First-principles data

crystal & symmetry & functional & result \\
\hline
Zr2TiSe2S4 & P-3m1 & r²SCAN+D4 & unit-cell volume (9 atoms) 206.8 Å³; volume per atom 22.98 Å³ \\
Mg3CdO4 & Pm-3m & PBEsol & unit-cell volume 84.92 Å³; number of formula units Z 1 \\
TaMo3 & Immm & PBEsol & unit-cell volume 126.6 Å³; number of atoms in the cell 8 \\
rhombohedral Rh$_3$Sn$_4$ & R-3m & SevenNet-l3i5 (machine-learned potential) & unit-cell volume (hexagonal axes) 433.5 Å³; number of formula units Z 3 \\
GeSiC2 & P-6m2 & optB88-vdW & unit-cell volume 62.43 Å³; number of atoms in the cell 4; volume per atom 15.61 Å³ \\
cubic Ba$_2$CrSbO$_6$ & Fm-3m & HSE06 & unit-cell volume 519.5 Å³; number of formula units Z 4; volume per atom 12.99 Å³ \\
LaPtAu & P63/mmc & r²SCAN & unit-cell volume 140.9 Å³; number of atoms in the cell 6 \\
Sr6Y3Cu8FeO22 & P2/m & r²SCAN+U & unit-cell volume (Z = 1) 487.6 Å³ \\
cubic Cu$_3$Sb & Pm-3m & r²SCAN & unit-cell volume (4 atoms) 57.80 Å³ \\
rhombohedral EuOCl & R-3m & r²SCAN+rVV10 & unit-cell volume (hexagonal axes, 18 atoms) 362.2 Å³; volume per atom 20.12 Å³ \\
monoclinic Ca$_4$HfPtO$_8$ & P2/m & r²SCAN & unit-cell volume 180.3 Å³; number of formula units Z 1 \\
cubic Sc$_2$Rh$_6$B & Fm-3m & PET-MAD-S 1.6 (machine-learned potential) & unit-cell volume 508.1 Å³; number of atoms in the cell 36; volume per atom 14.11 Å³ \\
tetragonal KLiZnS$_2$ & I-4m2 & r²SCAN+rVV10 & unit-cell volume 200.7 Å³; number of atoms in the cell 10 \\
orthorhombic LaPb$_2$TaO$_6$ & Pmm2 & PBE & unit-cell volume (10 atoms) 181.5 Å³ \\
Na6CaCl8 & Fm-3m & r²SCAN & unit-cell volume 1435 Å³; number of atoms in the cell 60 \\
trigonal MgCd$_5$S$_5$Se & P3m1 & LDA & unit-cell volume 291.9 Å³; number of atoms in the cell 12; volume per atom 24.32 Å³ \\
Rb2YScS4 & P2/m & r²SCANh & unit-cell volume 206.6 Å³; number of atoms in the cell 8 \\
cubic Li$_6$CaI$_8$ & Fm-3m & r²SCAN+rVV10 & unit-cell volume 1753 Å³; number of formula units Z 4 \\
hexagonal Ti$_6$CSi$_2$ & P-62m & PBE & unit-cell volume (Z = 1) 128.0 Å³ \\
hexagonal PtAl$_3$ & P6$_3$/mmc & LDA & unit-cell volume (8 atoms) 124.1 Å³ \\
tetragonal Sr$_4$Sb$_2$S & I4/mmm & r²SCAN & unit-cell volume 517.2 Å³; number of formula units Z 2 \\
hexagonal KAs$_4$O$_6$Cl & P6/mmm & r²SCAN & unit-cell volume 213.6 Å³; number of formula units Z 1 \\
IrO2 & P42/mnm & r²SCAN & unit-cell volume (6 atoms) 64.55 Å³ \\
A15 Nb$_3$Bi & - & MS1 & unit-cell volume 151.7 Å³; number of formula units Z 2; volume per atom 18.96 Å³ \\
wurtzite AlP & P63mc & SevenNet-l3i5+D3(BJ) (machine-learned potential) & unit-cell volume (Z = 2) 81.07 Å³ \\
tetragonal ordered Cs$_{0.5}$Rb$_{0.5}$LiS & P4mm & PBEsol & unit-cell volume 145.6 Å³; number of atoms in the cell 6 \\
rhombohedral Ba$_2$STe & R3m & PBEsol & unit-cell volume (hexagonal axes) 583.1 Å³; number of formula units Z 3 \\
trigonal Ca$_7$N & P-3m1 & r²SCAN+rVV10 & unit-cell volume (Z = 1) 275.6 Å³; volume per atom 34.45 Å³ \\
triclinic ordered TcAs$_{1.5}$P$_{2.5}$ & P1 & r²SCAN & unit-cell volume (10 atoms) 171.8 Å³ \\
orthorhombic CoCuGa$_2$ & Pmn2$_1$ & PBE & unit-cell volume (Z = 2) 106.7 Å³ \\
tetragonal Zr$_8$C$_4$O & P-4m2 & PBEsol & unit-cell volume (Z = 1) 199.9 Å³ \\
YCoSi2 & Cmcm & r²SCAN & unit-cell volume (Z = 4) 257.5 Å³; volume per atom 16.10 Å³ \\